Computed values

| Compound | Symmetry | Case | Method | Remark | Surface energy [J/m²] |
|---|---|---|---|---|---|
| Ta2Nb6B | Cmcm | (101) surface | r²SCAN | - | 2.4 |
| chalcopyrite MgSnSb2(213) slab | - | - | r2SCAN+rVV10 | may be polar | 0.7 |
| tetragonal ZrOS(001) slab | P4/nmm | outermost layer S, subsurface Zr | r²SCAN | - | 0.5 |
| Na13Cd3 | Amm2 | (111) surface | r2SCAN+rVV10 | - | 0.3 |
| MoAl | Fd-3m | (001) surface, 7.7 Å film | HSE06 | doubtful: it includes the strain energy of another functional's geometry | 2.6 |
| TaSe2S(10-3) slab | P21/m | - | r²SCAN | perhaps lowered by a distortion | 0.0 |
| Sc2NCl2(0001) slab | P-3m1 | - | r2SCAN+rVV10 | - | 0.1 |
| KYZnTe3(011) slab | Cmcm | - | r2SCAN+rVV10 | - | 0.4 |
| MnTi2O4(101) slab | I41/a | outermost layer a half layer of Ti, subsurface Mn | r2SCAN+U | - | 1.4 |
| FeTi4S8(42-3) slab | C2/m | - | r²SCAN | - | 0.4 |
| Na5LiAl2F12 | R3 | (0001) surface | r²SCAN | perhaps lowered by a distortion | 0.6 |
| Ag3Sn2Te4(100) slab | C2/c | - | r2SCAN+rVV10 | - | 0.4 |
| SnSO4(101) slab | Pnma | outermost layer a half layer of Sn, subsurface 2 O | r2SCAN+rVV10 | - | 0.3 |
| TaFe2Pt(100) slab | I-4m2 | 3.7 Å slab | EAM (force field) | - | 2.6 |
| rock-salt LuSe(110) slab | Fm-3m | outermost layer LuSe, subsurface LuSe | r²SCAN | - | 0.9 |
| Rh2Sn(001) slab | Pnma | 4.0 Å slab | GGA-PBEsol | - | 1.8 |
| NbV2C2(11-20) slab | R-3m | 9.0 Å slab | HSE03 | doubtful: it includes the strain energy of another functional's geometry | 3.4 |
| MgZnSn2Sb4(110) slab | I-4 | - | r2SCAN+rVV10 | - | 0.8 |
| Ca2SiO3(CN2) | P-62m | (11-22) surface plane | r²SCAN | - | 0.8 |
| CuGa2AsSe2(100) slab | Cmc21 | 11.9 Å slab | r²SCAN | - | 0.3 |
| Ba3InN(221) slab | Pm-3m | - | r²SCAN | - | 0.3 |
| C2H3KS3(101) slab | P21/c | outermost layer H, subsurface H (out of CH), CH (out of KCHS), S, S, KS (out of KCHS), C (out of CH) and H | r2SCAN+rVV10 | - | 0.1 |
| Ni6In2C | Fm-3m | (111) surface, 8.6 Å film | LDA | doubtful: it includes the strain energy of another functional's geometry | 1.8 |
| Cu6Al5(601) slab | Cm | - | r²SCAN | - | 0.9 |
| Ba8Ca2Mg(010) slab | C2/m | outermost layer Ba8Ca2Mg, subsurface Ba8Ca2Mg | r²SCAN | - | 0.3 |
| LiGd2RuO6(10-2) slab | P21/c | - | r²SCAN | may be polar | 1.3 |
| CHP(0001) slab | R3m | - | r2SCAN+rVV10 | may be polar | 0.5 |
| TaSiAs(001) slab | P4/nmm | - | r²SCAN | - | 0.9 |
| Ag2HgSiTe2Se2(100) slab | C2 | outermost layer Ag, subsurface Te | r2SCAN+rVV10 | - | 0.3 |
| Pd4H3(120) slab | Cmmm | - | GGA-PBEsol | - | 1.2 |
| Ge2SiO6(110) slab | P42/mnm | - | r²SCAN | - | 1.2 |
| CrGe2(10-12) slab | P6222 | spin polarisation off | GGA-PBEsol | - | 1.4 |